Calculated properties

Q: What does r2SCAN+rVV10 and r2SCAN give for CaBr2·6H2O (P321) (remark: signs depend on the cell's orientation)?
A: The piezoelectric modulus d11 is -0.5 pC/N and the piezoelectric modulus d14 is 3.0 pC/N.

Task: estimate the r2SCAN meta-GGA result for Sc₃FeGe₃ (C2/m, No. 12).
Answer: magnetic moment per atom 0.00 Bohr magnetons per atom

Task: estimate the r2SCAN with spin–orbit coupling result for p-type carriers in BaGaAlO₄ (C2, No. 5).
Answer: Seebeck coefficient at 300 K and a carrier concentration of 1e+18 cm⁻³ 666 μV K⁻¹, Seebeck coefficient at 300 K and a carrier concentration of 1e+19 cm⁻³ 469 μV K⁻¹, Seebeck coefficient at 300 K and a carrier concentration of 1e+20 cm⁻³ 277 μV K⁻¹ and Seebeck coefficient at 300 K and a carrier concentration of 1e+21 cm⁻³ 119 μV K⁻¹

Q: What does r2SCAN meta-GGA give for Fe3N (C2221) (remark: metallic, and in good metals electrons carry most of the heat)?
A: The K/G is 2.26, the speed of sound (longitudinal) is 6.14 km/s, the transverse speed of sound is 3.24 km/s, the Debye sound velocity vD is 3.62 km/s, the Debye temperature is 492 K and the minimum lattice thermal conductivity κ_min is 1.5 W/m-K.

Q: What does r2SCAN meta-GGA give for Yb₂RhRuO₆ (C2/m, No. 12)?
A: The DOS at the Fermi level is 0.85 per eV per atom.

Q: What does HSE06 hybrid DFT give for zinc-blende CdTe (F-43m) (+1.12% shear strain between [001] and [110])?
A: The theoretical lowest direct band-gap energy E_dir is 1.488 eV.
Experimentally, unstrained CdTe (F-43m) has a band gap of 1.56 eV (bulk).

Task: estimate the r2SCAN+rVV10 result for Tl2HfI6 (R-3).
Answer: I-site Vzz 17.1 ×10²¹ V/m², asymmetry parameter of the electric field gradient at I 0.08, abs(CQ) for I 284 MHz and highest ν_NQR(I) 85.1 MHz

Q: What does r2SCAN meta-GGA give for ScFeGa₂ (Pnma, No. 62)?
A: The plasma frequency is 3.28 eV, the vF,rms is 3.99 ×10⁵ m/s, the figure of merit ρ0λ is 19.4 ×10⁻¹⁶ Ω m², the lowest free-carrier plasma energy is 2.55 eV, the max. plasma freq. is 3.88 eV and the ρ0λ along the best axis is 13.9 ×10⁻¹⁶ Ω m².

Task: estimate the HSEsol result for Cu₂SiSe₃ (Cc, No. 9).
Answer: magnetic moment per atom 0.00 Bohr magnetons per atom

Q: What does r2SCAN+rVV10 give for C₇H₆MnN₄O₂ (P2₁/c, No. 14)?
A: The 2p orbital population per N atom (occupied states) is 3.5, the DOS-weighted average of E − E_VBM over occupied N 2p states is -6.21 eV, the 1s orbital population per H atom (occupied states) is 0.6 and the DOS-weighted average of E − E_VBM over occupied H 1s states is -7.07 eV.

Task: estimate the r2SCAN+rVV10 result for Na₂PbTcCl₈ (P2/m, No. 10).
Answer: magnetic moment per atom 0.00 Bohr magnetons per atom

Task: estimate the r2SCAN meta-GGA result for MoNi2Rh (Pmm2).
Answer: plasma frequency 3.22 eV, vF,rms 2.70 ×10⁵ m/s, figure of merit ρ0λ 13.9 ×10⁻¹⁶ Ω m², lowest free-carrier plasma energy 2.94 eV, max. plasma freq. 3.58 eV and ρ0λ along the best axis 11.6 ×10⁻¹⁶ Ω m²

Task: estimate the r2SCAN meta-GGA result for Ti₅NbIr₂ (P-4m2, No. 115).
Answer: mean atoms-in-molecules (AIM) basin volume for Ti 11.2 Å³, mean atoms-in-molecules (AIM) basin volume for Nb 16.5 Å³ and mean atoms-in-molecules (AIM) basin volume for Ir 27.1 Å³

Task: estimate the r2SCAN meta-GGA result for Fe₆Ni₅Rh (Cmmm, No. 65).
Answer: magnetic moment per atom 1.79 Bohr magnetons per atom

Task: estimate the HSE06 hybrid DFT result for BaCaSeTe (P2₁/m, No. 11) (Pm ordering, 50% unlike pairs).
Answer: density 4.647 g/cm^3 and average distance from each atom to its closest neighbor 3.150 angstrom

Task: estimate the r2SCAN meta-GGA result for Ca₃SeS₂ (P-3m1, No. 164).
Answer: K/G 1.43, speed of sound (longitudinal) 6.09 km/s, transverse speed of sound 3.66 km/s, Debye sound velocity vD 4.05 km/s, Debye temperature 418 K and minimum lattice thermal conductivity κ_min 0.90 W/m-K